{"formula": "ZrTaSiGe3", "sg": "Pmm2", "case": "1 + 1 superlattice", "xc": "PET-MAD-S 1.6 (machine-learned potential)", "shear modulus (Hill average) [GPa]": 71.24, "Young's modulus (Hill average) [GPa]": 179.7, "Poisson's ratio (Hill average)": 0.261, "longitudinal speed of sound in a polycrystal [km/s]": 5.060, "transverse speed of sound in a polycrystal [km/s]": 2.878, "elastic Debye temperature [K]": 372.8}
{"formula": "Fe2As", "sg": "P4/nmm", "xc": "r2SCAN", "elastic constant (C11) [GPa]": 146, "elastic constant (C12) [GPa]": 73.0, "elastic constant (C13) [GPa]": 84.5, "elastic constant (C33) [GPa]": 195, "elastic constant (C44) [GPa]": 22.4, "elastic constant (C66) [GPa]": 51.6}
{"formula": "RhPd2Sn", "sg": "P4/mmm", "case": "on the lattice of RhNi2Sn", "xc": "optB88-vdW", "computed band gap [eV]": 0.00}
{"formula": "Pt14FeCr", "sg": "P4/mmm", "xc": "r2SCAN", "formation energy [eV/atom]": -0.17}
{"formula": "In2TeSe4", "sg": "I4/m", "xc": "r²SCAN+SOC", "valence spin splitting [meV]": 0.00, "valence spin splitting coefficient α [eV Å]": 0.00, "conduction spin splitting [meV]": 0.00, "conduction spin splitting coefficient α [eV Å]": 0.00}
{"formula": "Fd-3m MgCu2(110) on R-3m RbSmO2(10-14)", "xc": "r²SCAN+rVV10", "shortest distance across [Å]": 1.96, "interface dipole [eV]": 3.24}
{"formula": "WNiP2", "sg": "P63/mmc", "case": "electrons", "xc": "HSE06+SOC", "Seebeck coefficient at 900 K (doping 1e+21 per cm³) [μV/K]": -13}
{"formula": "OsRb2CsO4", "sg": "I-4m2", "xc": "HSE06", "computed least direct gap [eV]": 1.76}
{"formula": "9R elemental lithium", "xc": "r2SCAN", "interband ε2 (0.5 eV)": 0.51, "interband ε2 (0.75 eV)": 2.1, "interband ε2 (1 eV)": 4.1, "interband ε2 (1.25 eV)": 2.9, "interband ε2 (1.5 eV)": 1.9, "interband ε2 (2 eV)": 0.79}
{"formula": "GaCr2", "sg": "I4/mmm", "xc": "PBEsol", "elastic constant C13 [GPa]": 146.9, "elastic constant C33 [GPa]": 303.3, "elastic constant C44 [GPa]": 101.3, "Poisson's ratio (Hill average)": 0.285, "longitudinal speed of sound in a polycrystal [km/s]": 6.650, "transverse speed of sound in a polycrystal [km/s]": 3.648}
{"formula": "Sn6PdY2", "sg": "Cmmm", "xc": "r2SCAN", "states at the Fermi level [per eV per atom]": 0.31}
{"formula": "Fe4YBaO7", "sg": "C2", "xc": "r²SCAN+U and HSE06", "remark": "has imaginary modes", "electronic permittivity": 5.12, "refractive index": 2.26, "birefringence": 0.527, "reflectance below the gap": 0.150, "electronic polarisability [Å³ per formula unit]": 24.7, "highest polar longitudinal frequency [cm-1]": 656}